Computed values

Q: What does r²SCAN+rVV10 with HSE06 band edges give for F on Te's site in AgHg2AlTe4 [I-42m] (in the growth that favours it most)?
A: The defect formation enthalpy with the Fermi energy at midgap is 1.60 eV.